Calculated properties

## FeMoTi6 (Fmmm, no. 69)
PBEsol results
unit-cell volume (32 atoms): 487.1 Å³
volume per atom: 15.22 Å³

## BiTe (bismuth monotelluride) (Fm-3m, no. 225)
AM05 results
unit-cell volume (Z = 4): 266.4 Å³
volume per atom: 33.30 Å³

## AgAl (Pm, no. 6)
EAM (force field) results
unit-cell volume: 133.5 Å³
number of formula units Z: 4

## Ta2Ga3 (P4/m)
PBEsol results
unit-cell volume: 158.5 Å³
number of atoms in the cell: 10
volume per atom: 15.85 Å³

## Al2CoO8Te (Cmmm, no. 65)
r2SCAN results
unit-cell volume: 225.8 Å³
number of formula units Z: 2
volume per atom: 9.407 Å³

## CuTa5 (Cmmm, no. 65)
PBEsol results
unit-cell volume (12 atoms): 201.3 Å³

## PtGe (platinum monogermanide) (P2_13, no. 198)
PET-OMAD-S (machine-learned potential) results
unit-cell volume (Z = 4): 127.8 Å³

## NbAg3 (P4/nmm)
r2SCAN-L results
unit-cell volume: 144.8 Å³
number of atoms in the cell: 8

## Ag7Cu (I4/mmm, no. 139)
SevenNet-0 (machine-learned potential) results
remark: doubtful
unit-cell volume: 278.1 Å³
number of formula units Z: 2
volume per atom: 17.38 Å³

## β-InSe (P63/mmc)
PET-OMat-S+D3(BJ) (machine-learned potential) results
unit-cell volume (8 atoms): 236.3 Å³
volume per atom: 29.53 Å³

## Pb4SSe2Te (P4mm, no. 99)
PBEsol results
unit-cell volume: 234.1 Å³
number of formula units Z: 1
volume per atom: 29.26 Å³

## Ba2NiN2 (I4/mmm)
PBEsol results
unit-cell volume: 208.6 Å³
number of atoms in the cell: 10
volume per atom: 20.86 Å³

## Au2Cu3O6 (C2, no. 5)
r2SCAN results
unit-cell volume (Z = 4): 557.0 Å³

## TiV2Ga4 (I4/mmm)
SG4 results
unit-cell volume (Z = 2): 203.0 Å³
volume per atom: 14.50 Å³

## K2InCl5·H2O (Pnma)
r2SCAN results
unit-cell volume: 1009 Å³
number of atoms in the cell: 44

## Ag8Ge7P24Si8W (Cm, no. 8)
r2SCAN results
unit-cell volume (96 atoms): 1932 Å³